| compound | space group | case | method | remark | result |
|---|---|---|---|---|---|
| PdSb2F12 | P-1 | electrons | HSE06 with spin–orbit coupling | The electrons are so heavy that they may hop rather than move in bands, which the calculation assumes | Seebeck coefficient at 300 K (doping 1e+18 per cm³) -752 μV/K; Seebeck coefficient at 300 K (doping 1e+19 per cm³) -553 μV/K; Seebeck coefficient at 300 K (doping 1e+20 per cm³) -354 μV/K; Seebeck coefficient at 300 K (doping 1e+21 per cm³) -150 μV/K |
| CsNiInF6 | Imma | - | r2SCAN+U shifted to the HSE06 gap | - | refractive index at long wavelengths 1.49; electronic permittivity 2.22; refractive index at 589 nm 1.50; birefringence at long wavelengths 0.017; birefringence at 589 nm 0.018; Abbe number 67 |
| cubic BaBiO3 | Fm-3m | - | HSE06 with spin–orbit coupling | - | undoped conductivity over relaxation time (300 K) 0.059 ×10¹⁸ per Ω m s; undoped conductivity over relaxation time (600 K) 1.6 ×10¹⁸ per Ω m s; undoped conductivity over relaxation time (900 K) 5.8 ×10¹⁸ per Ω m s |
| rhombohedral Mg₃B₄O | R3̄m, no. 166 | - | PBEsol with the coupling to phonons | - | Sommerfeld coefficient γ 5.44 mJ/(mol K²) |
| rhombohedral MgB₉N | R3̄m, no. 166 | n-type conduction | HSE06 with spin–orbit coupling | - | highest power factor over relaxation time (with a coefficient of at least 100 microvolt per K, 300 K) 8.5 ×10¹⁰ W/(m K² s); highest power factor over relaxation time (with a coefficient of at least 100 microvolt per K, 600 K) 31 ×10¹⁰ W/(m K² s) |
| cubic cesium hexachlorocerate(IV) | Fm3̄m, no. 225 | - | DFT-HSE06 | - | calculated smallest direct gap 3.513 eV |
| monoclinic rubidium yttrium scandium telluride (Rb₃YSc₂Te₆) | C2/m, no. 12 | - | r2SCAN+rVV10 | - | nearest neighbours (Sc–Te) 2.97 Å; nearest neighbours (Y–Te) 3.08 Å; nearest neighbours (Rb–Te) 3.54 Å |
| hexagonal Hf₅ZnSn₃ intermetallic | P6₃/mcm, no. 193 | - | DFT-r2SCAN | - | absorption of a small sphere in water (400 to 700 nm) 14 μm²/μm³; absorption of a small sphere in water (700 to 1350 nm) 5.8 μm²/μm³ |
| triclinic C₁₃H₁₇ClN₄O | P1̄, no. 2 | - | r2SCAN+rVV10 | - | nearest neighbours (H–Cl) 1.97 Å |
| monoclinic barium cadmium phosphide (BaCdP) | C2/m, no. 12 | - | r2SCAN+rVV10 | - | energy above hull 39 meV/atom; cohesive energy 3.25 eV/atom; density 5.33 g/cm³ |
| WTeSe/MoSeS vdW heterojunction | - | - | r2SCAN+rVV10 | - | binding energy 17.59 meV/Å²; spacing 3.431 Å; interface dipole -0.072 eV |
| cubic tin gold nitride (Sn₃AuN) | Pm3̄m, no. 221 | - | MACE-MPA-0 (machine-learned potential) | - | lowest optical phonon at the zone centre (negative if imaginary) -243.5 cm⁻¹ |